First-principles data

At the r2SCAN level, Cu₄RhMg [F-43m, No. 216] shows a σ_abs/V for a small spherical nanoparticle in water at λ = 400–700 nm of 13 μm²/μm³ and a σ_abs/V for a small spherical nanoparticle in water at λ = 700–1350 nm of 3.8 μm²/μm³.

According to PBEsol+SOC, ZnIr₂B₂ [I4/mmm, No. 139] has a phonon cutoff energy of 92 meV.

At the r2SCAN level, the (100) surface of Rh2In2Sn [P4/mbm] (7.1 Å film) shows a WF of 4.5 eV.

According to r2SCAN, hexagonal rubidium zinc fluoride [P6₃/mmc, No. 194] has an average partial charge on rubidium by Bader partitioning of 0.91 e, an average partial charge on zinc by Bader partitioning of 1.50 e and an average partial charge on fluorine by Bader partitioning of -0.80 e.